Task: estimate the PBE hop and exchange barriers with kinetic Monte Carlo result for Au on Pd(100) (substrate temperature 400 K, deposition rate 0.1 ML/s).
Answer: fraction of atoms intermixed into the seed by exchange 0.2 %

Q: What does PBE hop and exchange barriers with kinetic Monte Carlo give for the Pd epilayer grown at 0.1 monolayers/s on a (100)-oriented Pd substrate at 480 K?
A: The fraction of atoms intermixed into the seed by exchange is 0.0 %.

Task: estimate the PBE hop and exchange barriers with kinetic Monte Carlo result for Ag on Pd(100) (substrate temperature 355 K, deposition rate 15 ML/s).
Answer: fraction of atoms intermixed into the seed by exchange 0.0 %